Calculations on Cu2SiS2Se (Imm2, no. 44) with PET-OMAD-S (machine-learned potential) yield a lowest optical phonon frequency at Γ (imaginary shown as negative) of 69.53 cm-1.